{"formula": "MgRhN", "sg": "P4/mmm", "xc": "r2SCAN meta-GGA", "volume of the unit cell [Å³]": 36.65, "number of atoms in the cell": 3}
{"formula": "ZrCd3", "sg": "Pm-3m", "xc": "PET-MAD-S 1.6 (machine-learned potential)", "volume of the unit cell (Z = 1) [Å³]": 84.22}
{"formula": "BaGeF2I2", "sg": "R-3m", "xc": "rev-vdW-DF2", "volume of the unit cell (hexagonal axes) [Å³]": 505.8, "number of formula units Z": 3}
{"formula": "NH3OF4", "sg": "R3", "xc": "r2SCAN+D4", "volume of the unit cell (hexagonal axes) [Å³]": 352.9, "number of atoms in the cell": 27}
{"formula": "Sr2AgScO4", "sg": "P4/mmm", "xc": "DFT-LDA", "volume of the unit cell (8 atoms) [Å³]": 127.6}
{"formula": "NbCl3Br", "sg": "C2/m", "xc": "HSE06+D3", "volume of the unit cell [Å³]": 539.2, "number of atoms in the cell": 20}
{"formula": "RbPt2S3", "sg": "R-3m", "xc": "r2SCAN meta-GGA", "volume of the unit cell (hexagonal axes) [Å³]": 880.8, "number of atoms in the cell": 36, "volume per atom [Å³]": 24.47}
{"formula": "NbW2Ga6", "sg": "C222", "xc": "DFT (PBEsol)", "volume of the unit cell [Å³]": 276.8, "number of atoms in the cell": 18, "volume per atom [Å³]": 15.38}
{"formula": "hafnium(IV) chloride (HfCl4)", "sg": "P2/c", "xc": "DFT-LDA", "volume of the unit cell [Å³]": 242.8, "number of formula units Z": 2}
{"formula": "ordered Mg0.2Zn0.8O", "sg": "I-4", "xc": "MACE-MPA-0 (machine-learned potential)", "volume of the unit cell [Å³]": 247.2, "number of atoms in the cell": 20}
{"formula": "Ti4Zr4BiSb3", "sg": "Amm2", "xc": "HSEsol", "volume of the unit cell (24 atoms) [Å³]": 491.2}
{"formula": "HfVAl2Sb2", "sg": "F222", "xc": "DFT (PBEsol)", "volume of the unit cell (Z = 4) [Å³]": 442.0}
{"formula": "RbCuHfTeS2", "sg": "Cmcm", "xc": "r2SCAN+rVV10", "volume of the unit cell [Å³]": 621.8, "number of formula units Z": 4, "volume per atom [Å³]": 25.91}
{"formula": "MnFeB2", "sg": "Pmc21", "xc": "PET-OMat-S (machine-learned potential)", "volume of the unit cell [Å³]": 65.65, "number of atoms in the cell": 8}
{"formula": "Sr3NbO6", "sg": "P21/c", "xc": "r2SCANh", "volume of the unit cell (Z = 2) [Å³]": 303.4, "volume per atom [Å³]": 15.17}
{"formula": "Ba2ZrTiO6", "sg": "Fm-3m", "xc": "BLYP", "volume of the unit cell [Å³]": 577.2, "number of atoms in the cell": 40}
{"formula": "SiGe", "sg": "P3m1", "xc": "r2SCAN meta-GGA", "volume of the unit cell [Å³]": 171.1, "number of formula units Z": 4}
{"formula": "In7GaTe3Se5", "sg": "P3m1", "xc": "HSE06+D3", "volume of the unit cell [Å³]": 509.0, "number of formula units Z": 1}
{"formula": "InSbS3", "sg": "Pnma", "xc": "r2SCAN+D3(BJ)-ATM", "volume of the unit cell [Å³]": 475.8, "number of atoms in the cell": 20, "volume per atom [Å³]": 23.79}
{"formula": "NiZrN2", "sg": "P4/mmm", "xc": "r2SCAN meta-GGA", "volume of the unit cell (4 atoms) [Å³]": 43.08}
{"formula": "CaInO2Cl", "sg": "C2/m", "xc": "HSE06 hybrid DFT", "volume of the unit cell [Å³]": 369.1, "number of atoms in the cell": 20}
{"formula": "Ca2PaPuO8", "sg": "Cmmm", "xc": "r2SCAN meta-GGA", "volume of the unit cell (Z = 2) [Å³]": 356.4}
{"formula": "CSi5", "sg": "R32", "xc": "PET-OMat-S (machine-learned potential)", "volume of the unit cell (hexagonal axes) [Å³]": 589.5, "number of formula units Z": 6, "volume per atom [Å³]": 16.37}
{"formula": "K3V3C2O12", "sg": "P31m", "xc": "PBE+U", "volume of the unit cell (20 atoms) [Å³]": 251.2, "volume per atom [Å³]": 12.56}
{"formula": "TaTiN", "sg": "P4/nmm", "xc": "HISS+SOC", "volume of the unit cell [Å³]": 74.70, "number of formula units Z": 2}
{"formula": "ZB indium monoarsenide", "xc": "PET-MAD-S 1.6+D3(BJ) (machine-learned potential)", "volume of the unit cell (Z = 4) [Å³]": 223.9}
{"formula": "Li8GeO6", "sg": "P63cm", "xc": "r2SCAN meta-GGA", "volume of the unit cell (30 atoms) [Å³]": 276.8, "volume per atom [Å³]": 9.226}
{"formula": "Pd2PtCu", "sg": "P4/mmm", "xc": "PBEsol+SOC", "volume of the unit cell (Z = 1) [Å³]": 55.55}
{"formula": "PtSSe", "sg": "P3m1", "xc": "optB86b-vdW", "volume of the unit cell [Å³]": 57.82, "number of atoms in the cell": 3}
{"formula": "BaPbRu2O6", "sg": "I-42m", "xc": "MACE-MPA-0 (machine-learned potential)", "volume of the unit cell (Z = 2) [Å³]": 262.8}
{"formula": "Mn15Ga3Sb2", "sg": "I4/mmm", "xc": "DFT (PBE)", "volume of the unit cell [Å³]": 529.6, "number of formula units Z": 2}
{"formula": "Pd5Ag4", "sg": "C2/m", "xc": "EAM (force field)", "volume of the unit cell [Å³]": 280.1, "number of atoms in the cell": 18}